First-principles data

## NaCaCdInBr6 (R3)
DFT (PBEsol) results
cell volume (hexagonal axes, Z = 3): 933.0 Å³

## InMn7O12 (C2/m)
PBE+U results
cell volume (Z = 2): 429.2 Å³

## SrLaAu2Sn2 (C2/m)
HSE06 hybrid DFT results
unit cell volume (12 atoms): 327.6 Å³

## In5P4Sb (Imm2)
HSE06 hybrid DFT results
unit cell volume: 546.0 Å³
number of formula units Z: 2